DFT results

r2SCAN predicts that CaMg4In15 in P4/mmm has an E_above_hull of 20 meV per atom, an atomization energy per atom of 2.38 eV atom⁻¹, a density of states at the Fermi level of 0.40 per eV per atom, an unrenormalised electronic heat capacity coefficient of 18.8 mJ/(mol K²) and a density of 6.28 g/cc.
r2SCAN predicts that Ba3Pt7Ag2 in R-3m has an E_above_hull of 0.0 meV per atom, an atomization energy per atom of 4.97 eV atom⁻¹, a density of states at the Fermi level of 0.40 per eV per atom, an unrenormalised electronic heat capacity coefficient of 11.3 mJ/(mol K²), a density of 13.28 g/cc and a formation energy E_f calculated with spin–orbit coupling (SOC) of -0.631 eV atom⁻¹.
r2SCAN gives Rb2CuZn3F12 in P21/m an E_above_hull of 0.0 meV per atom, an atomization energy per atom of 3.54 eV atom⁻¹, a density of states at the Fermi level of 0.26 per eV per atom, an unrenormalised electronic heat capacity coefficient of 11.0 mJ/(mol K²) and a density of 4.20 g/cc.
r2SCAN predicts that LiPu2F8 in C2/m has an E_above_hull of 12 meV per atom, an atomization energy per atom of 5.23 eV atom⁻¹, a density of states at the Fermi level of 0.75 per eV per atom, an unrenormalised electronic heat capacity coefficient of 19.5 mJ/(mol K²), a density of 7.38 g/cc and a formation energy E_f calculated with spin–orbit coupling (SOC) of -3.856 eV atom⁻¹.
r2SCAN gives Y4Ni2Zn3 in P2/m an E_above_hull of 28 meV per atom, an atomization energy per atom of 3.74 eV atom⁻¹, a density of states at the Fermi level of 0.63 per eV per atom, an unrenormalised electronic heat capacity coefficient of 13.32 mJ/(mol K²) and a density of 6.01 g/cc.
r2SCAN predicts that Sr4IrAu in P4/mmm has an E_above_hull of 40 meV per atom, an atomization energy per atom of 3.34 eV atom⁻¹, a density of states at the Fermi level of 0.14 per eV per atom, an unrenormalised electronic heat capacity coefficient of 2.04 mJ/(mol K²), a density of 6.05 g/cc and a formation energy E_f calculated with spin–orbit coupling (SOC) of -0.375 eV atom⁻¹.
r2SCAN predicts that Hf2Ni2Al in Cmmm has an E_above_hull of 76 meV per atom, an atomization energy per atom of 5.65 eV atom⁻¹, a density of states at the Fermi level of 0.62 per eV per atom, an unrenormalised electronic heat capacity coefficient of 7.35 mJ/(mol K²), a density of 10.35 g/cc and a formation energy E_f calculated with spin–orbit coupling (SOC) of -0.534 eV atom⁻¹.
r2SCAN gives Ti3MoPd in Cmcm an E_above_hull of 25 meV per atom, an atomization energy per atom of 5.08 eV atom⁻¹, a density of states at the Fermi level of 0.70 per eV per atom, an unrenormalised electronic heat capacity coefficient of 8.30 mJ/(mol K²) and a density of 7.34 g/cc.
r2SCAN+rVV10 gives As2TeSe6 in C2/m an E_above_hull of 80 meV per atom, an atomization energy per atom of 2.76 eV atom⁻¹, a density of states at the Fermi level of 0.43 per eV per atom, an unrenormalised electronic heat capacity coefficient of 9.09 mJ/(mol K²), a density of 5.71 g/cc and a formation energy E_f calculated with spin–orbit coupling (SOC) of 0.003 eV atom⁻¹.
r2SCAN predicts that Sc4Pd3Ga16 in P4/mmm has an E_above_hull of 0.0 meV per atom, an atomization energy per atom of 3.74 eV atom⁻¹, a density of states at the Fermi level of 0.23 per eV per atom, an unrenormalised electronic heat capacity coefficient of 12.7 mJ/(mol K²) and a density of 6.83 g/cc.
r2SCAN predicts that Zr2TiSn in P4/mmm has an E_above_hull of 68 meV per atom, an atomization energy per atom of 5.19 eV atom⁻¹, a density of states at the Fermi level of 0.88 per eV per atom, an unrenormalised electronic heat capacity coefficient of 8.24 mJ/(mol K²), a density of 6.80 g/cc and a formation energy E_f calculated with spin–orbit coupling (SOC) of -0.355 eV atom⁻¹.
r2SCAN gives Ca2Pd3Au9 in C222 an E_above_hull of 0.0 meV per atom, an atomization energy per atom of 3.82 eV atom⁻¹, a density of states at the Fermi level of 0.21 per eV per atom, an unrenormalised electronic heat capacity coefficient of 6.9 mJ/(mol K²), a density of 13.72 g/cc and a formation energy E_f calculated with spin–orbit coupling (SOC) of -0.447 eV atom⁻¹.
r2SCAN gives NbPd4Pt in Cmmm an E_above_hull of 24 meV per atom, an atomization energy per atom of 5.16 eV atom⁻¹, a density of states at the Fermi level of 0.68 per eV per atom, an unrenormalised electronic heat capacity coefficient of 9.54 mJ/(mol K²), a density of 12.92 g/cc and a formation energy E_f calculated with spin–orbit coupling (SOC) of -0.408 eV atom⁻¹.
r2SCAN predicts that KPd2P2 in C2/m has an E_above_hull of 1 meV per atom, an atomization energy per atom of 3.74 eV atom⁻¹, a density of states at the Fermi level of 0.27 per eV per atom, an unrenormalised electronic heat capacity coefficient of 3.25 mJ/(mol K²) and a density of 4.64 g/cc.
r2SCAN predicts that Ca6Mg2Rh in Fm-3m has an E_above_hull of 72 meV per atom, an atomization energy per atom of 2.49 eV atom⁻¹, a density of states at the Fermi level of 0.72 per eV per atom, an unrenormalised electronic heat capacity coefficient of 15.30 mJ/(mol K²) and a density of 2.06 g/cc.
r2SCAN predicts that MoPd12Al3 in P4/mmm has an E_above_hull of 34 meV per atom, an atomization energy per atom of 4.58 eV atom⁻¹, a density of states at the Fermi level of 0.55 per eV per atom, an unrenormalised electronic heat capacity coefficient of 20.6 mJ/(mol K²) and a density of 10.33 g/cc.
r2SCAN predicts that BaNi9As5 in P63/mmc has an E_above_hull of 0.0 meV per atom, an atomization energy per atom of 4.37 eV atom⁻¹, a density of states at the Fermi level of 0.62 per eV per atom, an unrenormalised electronic heat capacity coefficient of 21.9 mJ/(mol K²) and a density of 7.93 g/cc.
r2SCAN predicts that CuTiS2 in R3m has an E_above_hull of 86 meV per atom, an atomization energy per atom of 4.73 eV atom⁻¹, a density of states at the Fermi level of 0.27 per eV per atom, an unrenormalised electronic heat capacity coefficient of 2.52 mJ/(mol K²) and a density of 4.47 g/cc.
r2SCAN gives YZn2In2 in I4/mmm an E_above_hull of 53 meV per atom, an atomization energy per atom of 2.75 eV atom⁻¹, a density of states at the Fermi level of 0.20 per eV per atom, an unrenormalised electronic heat capacity coefficient of 2.40 mJ/(mol K²) and a density of 7.06 g/cc.
r2SCAN gives Ni2CoSb in P4/mmm an E_above_hull of 148 meV per atom, an atomization energy per atom of 4.14 eV atom⁻¹, a density of states at the Fermi level of 0.31 per eV per atom, an unrenormalised electronic heat capacity coefficient of 2.92 mJ/(mol K²), a density of 9.74 g/cc and a formation energy E_f calculated with spin–orbit coupling (SOC) of 0.013 eV atom⁻¹.
r2SCAN predicts that Hf2SnP in P63/mmc has an E_above_hull of 55 meV per atom, an atomization energy per atom of 5.73 eV atom⁻¹, a density of states at the Fermi level of 0.71 per eV per atom, an unrenormalised electronic heat capacity coefficient of 6.64 mJ/(mol K²), a density of 10.27 g/cc and a formation energy E_f calculated with spin–orbit coupling (SOC) of -0.895 eV atom⁻¹.
r2SCAN gives Y3MgGa in Cmcm an E_above_hull of 64 meV per atom, an atomization energy per atom of 3.69 eV atom⁻¹, a density of states at the Fermi level of 0.57 per eV per atom, an unrenormalised electronic heat capacity coefficient of 6.75 mJ/(mol K²) and a density of 4.52 g/cc.
r2SCAN predicts that Y2Zn7In in P-4m2 has an E_above_hull of 36 meV per atom, an atomization energy per atom of 2.46 eV atom⁻¹, a density of states at the Fermi level of 0.46 per eV per atom, an unrenormalised electronic heat capacity coefficient of 10.9 mJ/(mol K²) and a density of 6.73 g/cc.
r2SCAN gives BaAlGeF in P4/nmm an E_above_hull of 0.0 meV per atom, an atomization energy per atom of 4.50 eV atom⁻¹, a density of states at the Fermi level of 0.12 per eV per atom, an unrenormalised electronic heat capacity coefficient of 1.08 mJ/(mol K²) and a density of 4.81 g/cc.